Li7Nb8O24 (P1), (001) surface, ending in LiO over O, from the bulk band edges by HSE -> surface electron affinity 5.02 eV
Ba$_{6}$TeS$_{5}$ (C2/m, monoclinic), 600 K by r²SCAN+rVV10 -> lattice thermal conductivity 1.6 W/(m K), isotopically pure lattice thermal conductivity 1.6 W/(m K), lattice thermal conductivity in 100 nm grains 1.1 W/(m K), lattice thermal diffusivity 1.3 mm²/s, isochoric heat capacity 1.20 MJ/(m³ K), heat capacity weighted anharmonic linewidth percent of frequency 6.7
Y-Mg-Zn compound YMg$_{8}$Zn$_{4}$ (I4/mmm, tetragonal) by r²SCAN -> elastic constant (C11) 120 GPa, elastic constant (C12) 16.5 GPa, elastic constant (C13) 26.8 GPa, elastic constant (C33) 103 GPa, elastic constant (C44) 38.3 GPa, elastic constant (C66) 40.6 GPa
Mg2InSbN4 (Pmn21), Al on Mg's site by r²SCAN with HSE06 band edges -> transition level above valence band (+1/0) 2.21 eV, transition level below conduction band (+1/0) 0.03 eV
MnPdGe (P-62m) by r²SCAN -> shear modulus 36 GPa, Young's modulus 99 GPa
scandium hafnium sulfide Sc$_{6}$HfS$_{8}$ (Fm-3m, cubic) by r²SCAN -> field gradient Vzz (Sc) -0.56 ×10²¹ V/m², field gradient's asymmetry (Sc) 0.07, quadrupole coupling size (Sc) 3.00 MHz, highest NQR line (Sc) 0.643 MHz, field gradient Vzz (Hf) 0.00 ×10²¹ V/m²
ZrSn(PO$_{4}$)$_{2}$ (C2/m, monoclinic), Zr 3d, reference: zirconium, in space group 194 by r²SCAN -> binding energy from the valence band top 180.97 eV, binding energy shift 2.17 eV, initial state part of the shift -0.20 eV, screening part of the shift 2.37 eV
Sr$_{2}$Fe$_{2}$OSe$_{2}$F$_{2}$ (I4/mmm, tetragonal), 4 GPa by PBEsol+DMFT -> largest lasting moment of a d shell in the paramagnet 3.791 μB, largest instantaneous moment of a d shell 3.821 μB
titanium phosphide Ti$_{3}$P (P4$_{2}$/n, tetragonal), (121) facet by r²SCAN -> surface energy 2.21 J/m²
C20H24CdCl2N8 (P-1) by r²SCAN+rVV10 shifted to the HSE06 gap -> refractive index at long wavelengths 1.78, electronic permittivity 3.17, refractive index at 589 nm 1.83, birefringence at long wavelengths 0.330, birefringence at 589 nm 0.378, Abbe number 19
calcium lead uranium oxide Ca$_{2}$PbUO$_{6}$ (R3, rhombohedral) by r²SCAN shifted to the HSE06 gap -> onset of direct absorption at 1 per μm 3.15 eV, calculated onset above band gap 0.02 eV, onset of direct absorption at 10 per μm 3.87 eV, direct absorption at 589 nm 0.00 per μm, efficiency of an ideal solar cell 0.5 μm thick by direct absorption 1.8 %
potassium protactinium uranium nitride K$_{4}$Pa$_{3}$UN$_{8}$ (R-3m, rhombohedral) by r²SCAN -> energy above hull 0.0 meV/atom, cohesive energy 5.51 eV/atom, density 7.01 g/cm³, formation energy with spin-orbit coupling -1.395 eV/atom
Ni2W(CN)8 (I4/mcm, No. 140) by r²SCAN -> electronic permittivity 3.25, ionic permittivity 0.13, refractive index 1.80, birefringence 0.078, reflectance below the gap 0.082, electronic polarisability 38.2 Å³ per formula unit
Zr$_{5}$Al$_{2}$C$_{2}$N (R-3m, rhombohedral) by PET-OMat-S (machine-learned potential) -> formation energy -0.93 eV per atom
niobium lead carbide Nb$_{3}$PbC (Cmcm, orthorhombic) by PET-OMat-S (machine-learned potential) (remark: without LO-TO splitting) -> highest zone-center phonon 655 cm⁻¹
Sr2GaWO6 (100) (P21/c, No. 14), half a plane of Ga termination above O by r²SCAN+U -> tensile surface stress averaged over directions 0.1 N/m
indium gallium zinc oxide InGaZnO$_{4}$ (P2/m, monoclinic), defect pair of an Al substitutional on Zn and a Hf substitutional on In ($\mathrm{Al_{Zn}}$–$\mathrm{Hf_{In}}$), modeled as an ordered alloy by HSE (remark: shallow levels aren't counted) -> only stable charge 2 e
zinc palladium gallium oxide ZnPdGaO$_{4}$ (C2/m, monoclinic) by r²SCAN -> mean Bader charge (Zn) 1.34 e, mean Bader charge (Pd) 1.25 e, mean Bader charge (Ga) 1.98 e, mean Bader charge (O) -1.14 e
Ca3Al3SbSi2O14 (P321) by r²SCAN (remark: signs depend on the cell's orientation) -> piezoelectric strain coefficient (d11) -4.3 pC/N, piezoelectric strain coefficient (d14) 7.6 pC/N
Rb2Nb3Cl9 (C2/m) by r²SCAN+rVV10 -> vibrational free energy (50 K) 33 meV/atom, vibrational free energy (100 K) 28 meV/atom, vibrational free energy (200 K) 8 meV/atom, vibrational free energy (298 K) -22 meV/atom, vibrational free energy (600 K) -157 meV/atom, vibrational free energy (1000 K) -396 meV/atom
Nd3MnAlS7 (P63), at 300 K by r²SCAN -> lattice thermal conductivity 1.9 W/(m K), isotopically pure lattice thermal conductivity 1.9 W/(m K), lattice thermal conductivity in 100 nm grains 1.3 W/(m K), lattice thermal diffusivity 1.1 mm²/s, isochoric heat capacity 1.70 MJ/(m³ K), heat capacity weighted anharmonic linewidth percent of frequency 2.4
Sr-Pt-Sn compound SrPtSn (P2$_{1}$/c, monoclinic) by r²SCAN -> states at Fermi level with spin-orbit coupling 0.19 per eV per atom
hafnium tin oxide HfSnO$_{4}$ (Cmmm, orthorhombic) by WC -> calculated band gap 2.32 eV
LiYAuAl (F-43m) by MS-B86bl -> calculated smallest direct gap 1.095 eV